First-principles data

1. CdTeF6 (R-3): r²SCAN energy separation ΔE to the next valence band 2.61 eV